Q: What does DFT-PBE give for L12 ScPd3 [Pm-3m]?
A: The conventional cell volume is 64.42 Å³ and the number of formula units Z is 1.

Task: estimate the PET-MAD-S 1.6+D3(BJ) (machine-learned potential) result for wurtzite MgTe [P63mc].
Answer: unit cell volume 132.7 Å³ and number of atoms in the cell 4

Q: What does BEEF-vdW give for AlCu3Te4 [I-42m, No. 121]?
A: The unit-cell volume is 441.3 Å³ and the number of atoms in the cell is 16.

Q: What does MS2 give for La2ScFeO6 [P-6m2]?
A: The cell volume V is 179.9 Å³ and the number of atoms in the cell is 10.

Task: estimate the SevenNet-0 (machine-learned potential) result for IrMn2N [P-6m2, No. 187].
Answer: cell volume (4 atoms) 45.37 Å³

Task: estimate the vdW-DF2 result for SnMgO2 [P4mm].
Answer: cell volume 79.09 Å³ and number of atoms in the cell 4

Q: What does DFT-r2SCAN give for Sc(TeO3)Cl [Pnma]?
A: The unit cell volume is 415.9 Å³ and the number of atoms in the cell is 24.

Task: estimate the DFT-r2SCAN result for RuNaO3 [R-3m, No. 166].
Answer: cell volume (hexagonal axes) 379.5 Å³ and number of atoms in the cell 30

Task: estimate the GFN1-xTB (tight binding) result for Ge3Sn5 [Cm, No. 8].
Answer: conventional cell volume (16 atoms) 484.9 Å³

Q: What does DFT-r2SCAN give for Y3Ge4 [Cmcm, No. 63]?
A: The volume of the conventional unit cell is 620.5 Å³, the number of formula units Z is 4 and the volume per atom is 22.16 Å³.

Q: What does r2SCAN+rVV10 give for Bi2Sr5Sb2 [Cmce, No. 64]?
A: The cell volume (Z = 4) is 1301 Å³.

Q: What does DFT (LDA) give for CuIr4 [I4/m, No. 87]?
A: The cell volume is 133.8 Å³ and the number of formula units Z is 2.

Task: estimate the DFT-r2SCAN result for Tl2WO6 [P321].
Answer: cell volume V (Z = 3) 358.8 Å³

Q: What does DFT-r2SCAN give for Mo3Hf3BAs2 [P-62m, No. 189]?
A: The conventional cell volume (Z = 1) is 142.9 Å³.

Task: estimate the PBEsol+D3(BJ) result for Li2CaMgCl6 [R3].
Answer: unit cell volume (hexagonal axes, 30 atoms) 605.3 Å³

Task: estimate the r2SCAN+rVV10 result for magnesium iodate (Mg(IO3)2) [P21, No. 4].
Answer: cell volume V 257.0 Å³, number of atoms in the cell 18 and volume per atom 14.28 Å³

Task: estimate the PET-OMat-S (machine-learned potential) result for HfFe2BaO6 [P4/mmm, No. 123].
Answer: unit-cell volume 120.0 Å³, number of atoms in the cell 10 and volume per atom 12.00 Å³

Task: estimate the HSE12s result for VCu3SSe3 [R3m, No. 160].
Answer: volume of the conventional unit cell (hexagonal axes) 540.4 Å³ and number of atoms in the cell 24

Task: estimate the DFT-r2SCAN result for Mo2CrLi3O6 [C2/m, No. 12] (remark: not the ground state; doubtful).
Answer: cell volume V (24 atoms) 217.3 Å³

Task: estimate the DFT-PBE result for LuPb2AsSe6 [P4/mmm].
Answer: cell volume V 295.6 Å³, number of atoms in the cell 10 and volume per atom 29.56 Å³

Q: What does DFT-HSE06 give for Os2HfScBi2KO12 [R3, No. 146]?
A: The volume of the conventional unit cell (hexagonal axes, 57 atoms) is 772.4 Å³ and the volume per atom is 13.55 Å³.

Q: What does DFT (LDA) give for CSiO4 [P321]?
A: The volume of the unit cell (12 atoms) is 131.7 Å³ and the volume per atom is 10.98 Å³.

Task: estimate the DFT-PBEsol result for LiSb3O8 [C2/m, No. 12].
Answer: unit cell volume (Z = 2) 316.8 Å³ and volume per atom 13.20 Å³

Q: What does DFT (LDA) give for PbS2 [I4/mcm]?
A: The unit cell volume (Z = 4) is 271.6 Å³.

Q: What does DFT-r2SCAN give for vuorelainenite (V2MnO4)?
A: The volume of the unit cell is 607.6 Å³, the number of atoms in the cell is 56 and the volume per atom is 10.85 Å³.

Q: What does DFT-r2SCAN give for Zr4CON2 [R-3m, No. 166]?
A: The unit cell volume (hexagonal axes, Z = 3) is 295.4 Å³ and the volume per atom is 12.31 Å³.

Task: estimate the DFT-PBEsol result for NiPt5P [P4/mmm, No. 123].
Answer: cell volume 101.6 Å³ and number of atoms in the cell 7

Task: estimate the DFT-PBEsol result for Ta2SrBaO6 [P4/mmm, No. 123].
Answer: conventional cell volume 132.2 Å³ and number of atoms in the cell 10

Q: What does DFT-r2SCAN give for Be2Si2NAs3 [C2]?
A: The unit-cell volume is 250.0 Å³, the number of formula units Z is 2 and the volume per atom is 15.63 Å³.

Q: What does vdW-DF2 give for terbium(III) phosphate (TbPO4) [I41/amd, No. 141]?
A: The conventional cell volume (24 atoms) is 308.2 Å³ and the volume per atom is 12.84 Å³.

Task: estimate the r2SCAN+rVV10 result for MgSn2P2 [R-3m].
Answer: conventional cell volume (hexagonal axes, 15 atoms) 333.2 Å³

Q: What does r2SCAN+rVV10 give for Cd2BeTe3 [Cc]?
A: The cell volume V (Z = 4) is 717.1 Å³.